Computed values

With PBEsol, we obtain for tetragonal Ni2 Si3 in I4/mmm an average DOS within approximately ±0.2 eV of the Fermi level of 0.399 states/eV per atom, a G<sub>VRH</sub> of 59.67 GPa, a VRH-averaged elastic modulus E of 159.0 GPa, a ν (Hill average) of 0.333, a polycrystalline longitudinal elastic wave velocity v<sub>l</sub> of 6.508 km/s and a transverse elastic wave velocity in the polycrystal of 3.259 km/s.

Calculations on cubic Y<sub>4</sub>O (yttrium oxide) in Pm-3m (on the lattice of La4O) with PBEsol yield an average DOS within approximately ±0.2 eV of the Fermi level of 1.398 states/eV per atom.

With vdW-DF-C09, we obtain for monoclinic intermetallic Sc<sub>5</sub>Fe(110) in C2/m (12.2 Å film) an average DOS within approximately ±0.2 eV of the Fermi level of 1.454 states/eV per atom.

With MS1, we obtain for tetragonal intermetallic MnAl(101) in I4<sub>1</sub>/amd (13.2 Å film) an average DOS within approximately ±0.2 eV of the Fermi level of 0.467 states/eV per atom, a spin polarization around the Fermi energy of -16.64 % and a largest atomic spin magnetic moment of 3.777 μ_B.

With PBEsol, we obtain for Sc3Ru2Fe in P4/mmm (at 12 GPa) an average DOS within approximately ±0.2 eV of the Fermi level of 0.930 states/eV per atom, a spin polarization around the Fermi energy of -37.72 % and a largest atomic spin magnetic moment of 0.959 μ_B.

With r2SCAN, we obtain for tetragonal Pt<sub>5</sub>PbP (platinum lead phosphide) in P4/mmm (+2.4% biaxial strain in the (110) plane, other dimensions held) an average DOS within approximately ±0.2 eV of the Fermi level of 0.339 states/eV per atom, a strain energy per atom of 23.83 meV atom⁻¹ and an average in-plane normal stress (+ tensile, − compressive) of 8.959 GPa.

With BEEF-vdW, we obtain for D022 TaAl<sub>3</sub> in I4/mmm (-1% biaxial strain in the (001) plane) an average DOS within approximately ±0.2 eV of the Fermi level of 0.170 states/eV per atom, an average v<sub>F</sub> of 3.331 10⁵ m/s, a strain energy per atom of 3.436 meV atom⁻¹ and an average in-plane normal stress (+ tensile, − compressive) of -3.456 GPa.

Calculations on orthorhombic At1 O2 V1 in Cmcm with HLE17 yield an average DOS within approximately ±0.2 eV of the Fermi level of 0.292 states/eV per atom, a spin polarization around the Fermi energy of 32.35 % and a largest atomic spin magnetic moment of 1.253 μ_B.

Calculations on L12 TiAl<sub>3</sub> in Pm-3m (-3% uniaxial strain along [110]) with LDA yield an average DOS within approximately ±0.2 eV of the Fermi level of 0.572 states/eV per atom, an average v<sub>F</sub> of 5.183 10⁵ m/s, a strain energy per atom of 9.998 meV atom⁻¹ and a uniaxial stress σ (positive in tension) of -7.129 GPa.

With optB88-vdW, we obtain for Mg6Pd2Ga in P-3m1 an average DOS within approximately ±0.2 eV of the Fermi level of 0.295 states/eV per atom.

With vdW-DF3-opt1, we obtain for hexagonal intermetallic TiRu<sub>3</sub> in P6<sub>3</sub>/mmc an average DOS within approximately ±0.2 eV of the Fermi level of 1.175 states/eV per atom.

With PBEsol, we obtain for CaPtAl in P4/nmm an average DOS within approximately ±0.2 eV of the Fermi level of 0.512 states/eV per atom, a direction-averaged Drude plasma frequency of 5.244 eV, a ħω_p,ab of 6.090 eV, a c-axis Drude plasma frequency of 2.883 eV, a product of resistivity and electron mean free path, averaged over directions of 11.69 10⁻¹⁶ Ω m² and an ab-plane ρ × λ of 8.773 10⁻¹⁶ Ω m².